First-principles data

Task: estimate the HSE06+D3 result for Er2SiI2 in R-3m, No. 166.
Answer: unit-cell volume (hexagonal axes) 447.4 Å³ and number of atoms in the cell 15